When tetragonal CuLa$_5$ (P4/mmm, #123) is calculated with DFT-r2SCAN, the calculated E$_{gap}$ is 0.0 eV.
We ran DFT-PBEsol on cubic CoPSe (P2$_1$3, #198) and found that its lowest optical phonon frequency at Γ (imaginary shown as negative) is 158.9 cm-1.
When Mg2ZnF6 (P-3m1) (at 300 K) is calculated with DFT-r2SCAN, the κ$_L$ along a is 4.3 W/(m·K), the LTC along the b-axis is 4.3 W/(m·K) and the LTC along the c-axis is 3.5 W/(m·K).
We ran DFT-r2SCAN on rhombohedral PtBa$_4$O$_6$ (R-3c, #167) (absolute temperature 600 K) and found that its 100 × F$_{cubic}$/F$_{harmonic}$ at classical thermal displacements is 25, its percentage contribution of four-phonon processes to the scattering of heat-carrying phonons is 10 and its percentage contribution of tunneling to thermal conductivity is 26.
When tetragonal SnCu$_2$AgTe$_4$ (I-42m, #121) is calculated with r²SCAN+rVV10, the average Bader volume of Ag is 24.3 Å3, the average Bader volume of Cu is 16.8 Å3, the average Bader volume of Sn is 26.4 Å3 and the average Bader volume of Te is 36.3 Å3.
We ran r²SCAN+rVV10 on Pm-3m YB6(111) on Fddd Ag2SO4(001) and found that its shortest nearest-neighbor distance across the interface is 2.29 Å and its interfacial dipole shift is -0.232 eV.
We ran DFT-PBEsol on trigonal RhZnTlI$_6$ (P312, #149) and found that its m$_h$* (harmonic average over directions) is 1.015 m₀, its shear modulus (VRH average) is 8.20 GPa, its Young's modulus E in the Hill approximation is 21.49 GPa, its C$_{11}$ is 40.31 GPa and its C$_{12}$ is 19.52 GPa.
When hexagonal LiBr (P6$_3$mc, #186) (at 3 gigapascals) is calculated with DFT-PBEsol, the m$_h$* (harmonic average over directions) is 0.914 m₀.
We ran DFT-r2SCAN on orthorhombic ordered Mg$_{0.2}$Cd$_{0.2}$Hg$_{0.6}$Te (Imm2, #44) and found that its mean atomic volume is 35 A^3/atom.
We ran r²SCAN with HSE06 band edges on the point defect Bi$_{Mg}$ in monoclinic MgBi$_2$O$_4$ (C2/m, #12) (remark: further charges may be stable) and found that its zero-phonon transition energy for electron capture by the q = +3 defect is 1.80 eV, its Franck–Condon shift for electron capture at charge +3 is 1.07 eV, its mean energy of the phonons coupled to electron capture by a center of charge +3 is 67 meV and its lower limit of the Huang-Rhys parameter for electron capture at q = +3 is 16.1.
When monoclinic Pu$_2$Cl$_3$F (C2/m, #12) is calculated with r²SCAN+rVV10, the cohesive energy is 4.66 eV/atom, the ρ is 6.89 g cm⁻³ and the ΔH$_f$ (incl. SOC) is -2.535 eV/atom.
We ran DFT-r2SCAN on cubic Cu$_4$MgSc (F-43m, #216) and found that its imaginary part of the dielectric constant due to interband transitions at 3 eV is 11 and its imaginary part of the dielectric constant due to interband transitions at 5 eV is 7.6.
When rhombohedral Ga$_2$Co$_4$MnV (R-3m, #166) is calculated with DFT-r2SCAN, the fractional change in magnetic moment per fractional change in volume is 1.03 and the modulus of hydrostatic compression is 188 GPa.
We ran WC on tetragonal NiZnN (P4/mmm, #123) and found that its mean Fermi velocity ⟨v$_F$⟩ is 2.900 10⁵ m/s.
When F on Se's site in Cu3PSe4 (I-42m) (in the growth that favours it most) is calculated with r²SCAN with HSE06 band edges, the E$_{form}$ at the VBM (q = -1) is 1.95 eV.
We ran DFT-r2SCAN on Y6SeO12 (R-3) (at 300 K) and found that its wavenumber below which vibrational modes carry 50% of the heat current is 72 cm-1 and its wavenumber below which vibrational modes carry 90% of the heat current is 163 cm-1.